DFT results

Within r2SCAN+rVV10 shifted to the HSE06 gap, Pt3Rb2Se4 (space group No. 69) is found to have a theoretical E_onset − Eg of 0.20 eV, a direct absorption edge (α = 10 μm⁻¹) of 2.58 eV, an optical absorption coefficient for vertical transitions at a wavelength of 589 nm of 2.4 per μm and an ideal PCE at 0.5 μm absorber thickness (direct transitions only) of 18.7 %.
CsKPdS2 (space group No. 44) was studied in r2SCAN+rVV10 shifted to the HSE06 gap, where its theoretical E_onset − Eg equals 0.72 eV, its direct absorption edge (α = 10 μm⁻¹) equals 3.32 eV, its optical absorption coefficient for vertical transitions at a wavelength of 589 nm equals 0.00 per μm and its ideal PCE at 0.5 μm absorber thickness (direct transitions only) equals 4.7 %.